Task: estimate the r²SCAN result for IrGaGe2 (Cmcm).
Answer: shear modulus of elasticity 65.3 GPa, Young's modulus E 169 GPa, Poisson's ratio ν 0.30, ρ 10.2 g/cm3, bulk modulus B 139 GPa and AU 0.51